Simulation summary

compound; symmetry; method; remark; result
Sc4Te3; Cmmm; DFT-r2SCAN; -; "unit-cell volume 370.6 Å³; number of formula units Z 2; volume per atom 26.47 Å³"
InGaAsP; Cm; DFT-PBEsol; -; "cell volume 384.4 Å³; number of formula units Z 4"
RuPt8; I4/mmm; DFT-r2SCAN; doubtful: the cells may be in different spin or electronic states, so their differences needn't come from the stated change; "cell volume 272.5 Å³; number of formula units Z 2; volume per atom 15.14 Å³"
Li4CaN2; I41/amd; DFT-r2SCAN; -; unit cell volume (Z = 4) 359.2 Å³